formula, symmetry, case, method, remark, specific surface energy [J m-2]
defect chalcopyrite zinc gallium selenide, #82, (1 0 1) surface plane, DFT (r2SCAN), -, 0.48
Zn3YCa2, #123, "(1 1 0) surface plane, 7.6 Å slab", DFT-PBEsol, -, 0.92
Bi2Pt3S2, #199, (3 1 0) surface plane, DFT (r2SCAN), -, 0.70
Zn2CdS2Se, #186, "(10-10) surface plane, 3.4 Å slab", hybrid DFT (HSE06), -, 0.25
YCu2, Imma, "(101) surface, ending in 2 Cu over Y", DFT (r2SCAN), -, 1.54
GaZnGeN3, #9, (0 1 0) surface plane, DFT (r2SCAN), -, 1.75
Sn4Zn2Li3, #194, (10-17) surface plane, DFT (r2SCAN), -, 0.71
LaSeO3F, #11, "(0 0 1) surface plane, 20.1 Å slab", SevenNet-l3i5+D3(BJ) (machine-learned potential), -, 0.61
TlBa7O16, #42, (1 0 1) surface plane, DFT (r2SCAN), -, 0.42
AlAuTi, #187, "(11-20) surface plane, 8.7 Å slab", hybrid DFT (HSE06), doubtful: it includes the strain energy of another functional's geometry, 1.81
KNbF6, P42/mcm, "(110) surface, ending in F over 2 F", DFT (r2SCAN), -, 0.16
Ir2Si, #62, "(0 0 1) surface plane, 7.6 Å slab", DFT (r2SCAN), -, 2.14
perovskite GaYO3, #62, (1 2 0) surface plane, r2SCAN+rVV10, -, 1.80
Y3GeSe2, #71, (0 1 0) surface plane, DFT (r2SCAN), -, 0.71
VNbTi2O8, #44, "(0 1 0) surface plane, 9.8 Å slab", MS-B86bl, doubtful: it includes the strain energy of another functional's geometry, 0.39
ReN2H, #186, (0001) surface plane, r2SCAN+rVV10, -, 0.75